Computed values

formula & symmetry & functional & resistivity–mean free path product along the worst axis [×10⁻¹⁶ Ω m²] \\
\hline
1H-CaAlSi & - & r²SCAN & 26.9 \\
Co1 Rh2 V3 & Cmmm & r²SCAN & 16.3 \\
Ge1 La1 N1 Ru2 & Cmcm & r²SCAN & 26.8 \\
Fe1 P1 Re1 & Pnma & r²SCAN & 98.6 \\
Ge2 Ir1 Pd1 & Pmc21 & r²SCAN & 52.9 \\
Ru2 Ta1 & Cmmm & r²SCAN & 12.4 \\
Hf4 In3 Ti1 & P4/mmm & r²SCAN & 32.5 \\
Ag1 Al3 Ga6 & Cmc21 & r²SCAN & 29.0 \\